DFT results

PuIF in P4/nmm / r2SCAN+rVV10 / electrons per atom (filled shells, F 2p) 5.5 / band centre from the Fermi level (filled shells, F 2p) -8.20 eV
Pu₂YNa₃Te₆ in C2/m, monoclinic / r2SCAN+rVV10 / electrons per atom (filled shells, Te 5p) 4.7 / band centre from the valence band top (filled shells, Te 5p) -2.03 eV